Simulation summary

Task: estimate the r2SCAN+SOC result for CaPtGe2 (space group #71) (remark: The undoped crystal's own electrons and holes change the coefficient by 10 μV/K or more up to 10²¹ per cm³ at 300 K, up to 10²¹ at 600 K and up to 10²¹ at 900 K, and the second set's often at heavier doping and lower temperature too. Those values, of which some even have their sign reversed, hang on the overlap, and on giving electrons and holes the same relaxation time. HSE06 gives these bands no gap).
Answer: equilibrium electron-hole pair density of the undoped crystal at 300 K 3.9e+21 cm⁻³, equilibrium electron-hole pair density of the undoped crystal at 600 K 3.9e+21 cm⁻³ and equilibrium electron-hole pair density of the undoped crystal at 900 K 3.9e+21 cm⁻³

Q: What does HSE06+SOC give for RhBi2 (space group P-1)?
A: The equilibrium electron-hole pair density of the undoped crystal at 300 K is 2.5e+20 cm⁻³, the equilibrium electron-hole pair density of the undoped crystal at 600 K is 3.2e+20 cm⁻³ and the equilibrium electron-hole pair density of the undoped crystal at 900 K is 4.3e+20 cm⁻³.

Task: estimate the HSE06+SOC result for Th2Re2Si2C (space group #12).
Answer: equilibrium electron-hole pair density of the undoped crystal at 300 K 2.8e+20 cm⁻³, equilibrium electron-hole pair density of the undoped crystal at 600 K 3.6e+20 cm⁻³ and equilibrium electron-hole pair density of the undoped crystal at 900 K 4.9e+20 cm⁻³

Task: estimate the r2SCAN+SOC result for MgSnTe2 (space group #166) (remark: The undoped crystal's own electrons and holes change the coefficient by 10 μV/K or more up to 10¹⁹ per cm³ at 300 K, up to 10²⁰ at 600 K and up to 10²⁰ at 900 K, and the second set's often at heavier doping and lower temperature too. Those values, of which some even have their sign reversed, hang on the overlap, and on giving electrons and holes the same relaxation time. r2SCAN can close a real gap. HSE06 gives these bands no gap).
Answer: equilibrium electron-hole pair density of the undoped crystal at 300 K 2.3e+19 cm⁻³, equilibrium electron-hole pair density of the undoped crystal at 600 K 3.8e+19 cm⁻³ and equilibrium electron-hole pair density of the undoped crystal at 900 K 6e+19 cm⁻³

Task: estimate the HSE06+SOC result for Cs2PdSb2 (space group #63).
Answer: equilibrium electron-hole pair density of the undoped crystal at 600 K 2.1e+15 cm⁻³ and equilibrium electron-hole pair density of the undoped crystal at 900 K 2.1e+17 cm⁻³

Task: estimate the r2SCAN+SOC result for Bi3CuS5 (space group #12) (remark: The undoped crystal's own electrons and holes change the coefficient by 10 μV/K or more up to 10¹⁹ per cm³ at 300 K, up to 10²⁰ at 600 K and up to 10²⁰ at 900 K, and the second set's often at heavier doping and lower temperature too. Those values, of which some even have their sign reversed, hang on the gap, and on giving electrons and holes the same relaxation time. r2SCAN usually makes a gap too narrow. HSE06 gives these bands a gap of 0.38 eV).
Answer: equilibrium electron-hole pair density of the undoped crystal at 300 K 4e+18 cm⁻³, equilibrium electron-hole pair density of the undoped crystal at 600 K 3.2e+19 cm⁻³ and equilibrium electron-hole pair density of the undoped crystal at 900 K 8.4e+19 cm⁻³

Task: estimate the r2SCAN+SOC result for BaSrCu2Se2F2 (space group #99).
Answer: equilibrium electron-hole pair density of the undoped crystal at 900 K 1.6e+15 cm⁻³

Task: estimate the HSE06+SOC result for Ag2MgGeSe4 (space group #82).
Answer: equilibrium electron-hole pair density of the undoped crystal at 900 K 2.5e+15 cm⁻³

Q: What does HSE06+SOC give for wurtzite-stannite Cu2CdGeS4?
A: The equilibrium electron-hole pair density of the undoped crystal at 900 K is 1.2e+15 cm⁻³.